| formula | symmetry | system | method | Fe isomer shift δ (vs. α-Fe) [mm/s] | Fe quadrupole splitting [mm/s] | iron electric field gradient (Vzz) [×10²¹ V/m²] | asymmetry parameter of the electric field gradient at Fe |
|---|---|---|---|---|---|---|---|
| Nb2FePdSn2 | #122 | 57Fe Mössbauer spectrum | DFT (r2SCAN) | -0.09 | 0.14 | 0.85 | 0.00 |
| Zr6FePd2 | #189 | 57Fe Mössbauer spectrum | DFT (r2SCAN) | -0.57 | 0.79 | 4.76 | 0.00 |